orthorhombic Nb8Ge (Fmmm)
functional: r2SCAN
states at the Fermi level per eV per atom of its element (Nb 4d): 0.79
states at the Fermi level per eV per atom of its element (Ge 4s): 0.036
states at the Fermi level per eV per atom of its element (Ge 4p): 0.22

rhombohedral Sm2SiAt2 (R-3m)
functional: r²SCAN+rVV10 shifted to the HSE06 gap
remark: 4f levels left out
calculated onset above band gap: 0.34 eV
onset of direct absorption at 10 per μm: 0.73 eV
direct absorption at 589 nm: 29 per μm
efficiency of an ideal solar cell 0.5 μm thick by direct absorption: 5.4 %

orthorhombic La2YAu3 (Cmmm)
functional: r2SCAN
unscreened plasma energy of free electrons: 4.52 eV
least unscreened plasma energy over polarisations: 4.02 eV
lowest plasmon: 11.85 eV
plasmonic quality −ε1/ε2 at 633 nm: 0.37
sunlight absorbed by an opaque piece: 38 %
daylight through a 10 nm film: 34 %

Ag5S3 (P21)
functional: r²SCAN+rVV10
density: 6.61 g/cm³
energy above competing phases: 22 meV/atom
cohesive energy: 3.22 eV/atom

tetragonal Hf2Ni2Ir2ZnAl (P-4m2)
functional: r2SCAN
bulk modulus: 198 GPa

tetragonal VPd7 (I4/mmm), +1% [110] uniaxial strain
functional: r2SCAN
mean transverse strain: -0.321 %

tetragonal MgRuTeO6 (P4_2nm)
functional: r2SCAN
quadrupole coupling size (Ru): 200 MHz
highest NQR line (Ru): 59.9 MHz
field gradient Vzz (Te): 4.74 ×10²¹ V/m²
field gradient's asymmetry (Te): 0.64

monoclinic Hf2FeCo6 (C2/m), biaxially strained by +3% in the (010) plane
functional: PBEsol+DMFT
largest lasting moment of a d shell in the paramagnet: 1.308 μB
largest instantaneous moment of a d shell: 2.094 μB
mass enhancement of the quasiparticles: 2.059

orthorhombic La3Rh4P4(114) surface (Immm)
functional: r2SCAN
work function: 3.41 eV

triclinic GaSe2 (P1)
functional: r²SCAN with spin–orbit coupling
remark: The undoped crystal's own electrons and holes change the coefficient by 10 μV/K or more up to 10¹⁸ per cm³ at 900 K, and the second set's often at heavier doping and lower temperature too. Those values hang on the gap, and on giving electrons and holes the same relaxation time. r2SCAN usually makes a gap too narrow. HSE06 gives these bands a gap of 1.57 eV
undoped conductivity over relaxation time (600 K): 0.00045 ×10¹⁸ per Ω m s
undoped conductivity over relaxation time (900 K): 0.025 ×10¹⁸ per Ω m s

monoclinic FrCrBr3 (C2/m)
functional: HSE06
calculated band gap: 2.56 eV

Y5RhPd2 (Pbam)
functional: r2SCAN
resistivity times mean free path along worst axis: 36.1 ×10⁻¹⁶ Ω m²

monoclinic Ba3V4S13 (C2/c)
functional: r²SCAN+rVV10
hole mass (at 8° from the normal to the bc plane): 2.3 m_e
hole mass (along b): 2.5 m_e
hole mass (at 8° from c): 5.2 m_e

monoclinic C11H12F2O4 (C2)
functional: r²SCAN+rVV10
shear modulus: 7.3 GPa
Young's modulus: 18.6 GPa
Poisson ratio: 0.28
density: 1.61 g/cm³
hydrostatic bulk modulus: 14.3 GPa
universal anisotropy index: 0.66

BiI3(0001) [R-3] grown on CaWO4(112) [I4_1/a]
functional: r²SCAN+rVV10 with HSE06 band edges
valence offset (film less substrate): 1.51 eV

Ba2TiO4(10-1) [P2_1/c]/KCl(110) [Fm-3m] interface
functional: r²SCAN+rVV10
work of separation: 0.65 J/m²
shortest distance across: 2.58 Å
interface dipole: -0.04 eV